Calculations on SnGeTe2 (space group R-3m) with r2SCAN+rVV10 yield an energy above hull of 36 meV/atom, a cohesive energy of 3.27 eV/atom, a density of 6.41 g/cm³ and a formation energy with spin-orbit coupling of -0.128 eV/atom.
Calculations on KAc$_2$NpO$_6$(O$_2$) (space group No. 10) with DFT (r2SCAN) yield an energy above hull of 92 meV/atom, a cohesive energy of 5.71 eV/atom, a density of 7.03 g/cm³ and a formation energy with spin-orbit coupling of -2.820 eV/atom.
Calculations on CsTl2BiF6 (space group P21/c) with DFT (r2SCAN) yield an energy above hull of 43 meV/atom, a cohesive energy of 3.61 eV/atom, a density of 6.37 g/cm³ and a formation energy with spin-orbit coupling of -2.274 eV/atom.
With r2SCAN+rVV10, we obtain for CeHICl (space group No. 186) an energy above hull of 3 meV/atom, a cohesive energy of 4.11 eV/atom, a density of 4.96 g/cm³ and a formation energy with spin-orbit coupling of -1.737 eV/atom.
With r2SCAN+rVV10, we obtain for Na2Ge(OH)6 (space group R-3) an energy above hull of 0.0 meV/atom, a cohesive energy of 3.95 eV/atom and a density of 2.95 g/cm³.
With DFT (r2SCAN), we obtain for Li4Y3SbSe8 (space group R-3m) an energy above hull of 7 meV/atom, a cohesive energy of 4.23 eV/atom, a density of 4.68 g/cm³ and a formation energy with spin-orbit coupling of -1.641 eV/atom.
Calculations on Tl$_2$YScTe$_4$ (space group No. 10) with r2SCAN+rVV10 yield an energy above hull of 8 meV/atom, a cohesive energy of 4.06 eV/atom, a density of 6.70 g/cm³ and a formation energy with spin-orbit coupling of -1.114 eV/atom.
Calculations on Fr$_2$RbH$_3$ (space group No. 139) with r2SCAN+rVV10 yield an energy above hull of 11 meV/atom, a density of 4.82 g/cm³ and a formation energy with spin-orbit coupling of -0.236 eV/atom.
With r2SCAN+rVV10, we obtain for Rb$_5$NaAs$_2$ (space group No. 194) an energy above hull of 39 meV/atom, a cohesive energy of 1.84 eV/atom and a density of 3.02 g/cm³.
Calculations on CsLuFeS$_3$ (space group No. 63) with r2SCAN+rVV10 yield an energy above hull of 25 meV/atom, a cohesive energy of 4.86 eV/atom and a density of 4.96 g/cm³.
With r2SCAN+U, we obtain for ZnCo$_2$SbO$_6$ (space group No. 1) an energy above hull of 97 meV/atom, a density of 6.26 g/cm³ and a formation energy with spin-orbit coupling of -1.439 eV/atom.
With DFT (r2SCAN), we obtain for Gd6WO12 (space group R-3) an energy above hull of 0.0 meV/atom, a cohesive energy of 7.00 eV/atom, a density of 8.18 g/cm³ and a formation energy with spin-orbit coupling of -3.513 eV/atom. As measured, Gd6WO12 (phase not stated) has a formation enthalpy of -6410.3 kJ/mol, or -3.4968 eV/atom (298 K).
With r2SCAN+rVV10, we obtain for RbAs4O6I (space group P6/mmm) an energy above hull of 0.0 meV/atom, a cohesive energy of 4.05 eV/atom, a density of 4.54 g/cm³ and a formation energy with spin-orbit coupling of -1.411 eV/atom.
Calculations on EuCl2·2H2O (space group C2/c) with r2SCAN+rVV10 yield an energy above hull of 0.0 meV/atom, a cohesive energy of 3.91 eV/atom and a density of 3.71 g/cm³.
Calculations on PbHgCdF6 (space group P-31c) with DFT (r2SCAN) yield an energy above hull of 65 meV/atom, a cohesive energy of 3.23 eV/atom, a density of 6.82 g/cm³ and a formation energy with spin-orbit coupling of -2.110 eV/atom.
With DFT (r2SCAN), we obtain for OsSbSe (space group No. 14) an energy above hull of 0.0 meV/atom, a cohesive energy of 4.64 eV/atom, a density of 10.74 g/cm³ and a formation energy with spin-orbit coupling of -0.226 eV/atom. As measured, it has a density of 10.89 g/cm³ (arsenopyrite type, 298 K, X-ray density).
With DFT (r2SCAN), we obtain for CuHg$_2$GaS$_4$ (space group No. 82) an energy above hull of 17 meV/atom, a cohesive energy of 2.89 eV/atom, a density of 6.26 g/cm³ and a formation energy with spin-orbit coupling of -0.466 eV/atom.
With r2SCAN+rVV10, we obtain for NaCaInBr$_4$ (space group No. 74) an energy above hull of 58 meV/atom, a cohesive energy of 3.36 eV/atom and a density of 3.54 g/cm³.
With r2SCAN+U+rVV10, we obtain for CuS$_2$O$_6$F$_2$ (space group No. 2) an energy above hull of 0.0 meV/atom and a density of 3.10 g/cm³.
Calculations on K$_2$CeHo$_2$S$_6$ (space group No. 12) with r2SCAN+rVV10 (remark: 4f levels left out) yield an energy above hull of 40 meV/atom and a density of 4.03 g/cm³.
With DFT (r2SCAN), we obtain for Mn$_3$Sc$_3$Se$_8$ (space group No. 166) an energy above hull of 24 meV/atom, a cohesive energy of 4.44 eV/atom and a density of 4.60 g/cm³.
With DFT (r2SCAN), we obtain for Na$_3$Tl$_3$SnO$_8$ (space group No. 166) an energy above hull of 22 meV/atom, a cohesive energy of 3.70 eV/atom, a density of 7.29 g/cm³ and a formation energy with spin-orbit coupling of -1.311 eV/atom.
Calculations on Sr$_2$Ti$_2$As$_2$OF$_2$ (space group No. 139) with DFT (r2SCAN) yield an energy above hull of 0.0 meV/atom, a cohesive energy of 5.23 eV/atom and a density of 4.93 g/cm³.
Calculations on NaZn(OH)3 (space group P42bc) with DFT (r2SCAN) yield an energy above hull of 0.0 meV/atom, a cohesive energy of 3.63 eV/atom and a density of 3.05 g/cm³.
With DFT (r2SCAN), we obtain for Na3Y3HfS8 (space group R-3m) an energy above hull of 0.0 meV/atom, a cohesive energy of 5.12 eV/atom, a density of 3.61 g/cm³ and a formation energy with spin-orbit coupling of -2.078 eV/atom.
Calculations on cristobalite-He II (HeSiO$_2$) with DFT (r2SCAN) yield an energy above hull of 19 meV/atom, a cohesive energy of 4.83 eV/atom and a density of 2.15 g/cm³.
With r2SCAN+rVV10, we obtain for monoclinic K2ThBr8 (space group C2/m) an energy above hull of 70 meV/atom, a cohesive energy of 3.40 eV/atom, a density of 3.70 g/cm³ and a formation energy with spin-orbit coupling of -1.572 eV/atom.
With r2SCAN+rVV10, we obtain for BiSF (space group No. 62) an energy above hull of 3 meV/atom, a cohesive energy of 3.61 eV/atom, a density of 7.71 g/cm³ and a formation energy with spin-orbit coupling of -1.303 eV/atom.
With DFT (r2SCAN), we obtain for Gd$_2$O$_2$(CO$_3$) (space group No. 63) an energy above hull of 0.0 meV/atom, a cohesive energy of 6.72 eV/atom and a density of 6.67 g/cm³.
Calculations on K$_2$AgCeBr$_6$ (space group No. 14) with r2SCAN+U yield an energy above hull of 26 meV/atom and a density of 3.98 g/cm³.
With r2SCAN+U, we obtain for MnV(PO4)2 (space group P21/m) an energy above hull of 45 meV/atom and a density of 3.46 g/cm³.
Calculations on Cu$_2$HfTe$_2$Se (space group No. 12) with DFT (r2SCAN) yield an energy above hull of 32 meV/atom, a cohesive energy of 4.19 eV/atom, a density of 7.31 g/cm³ and a formation energy with spin-orbit coupling of -0.647 eV/atom.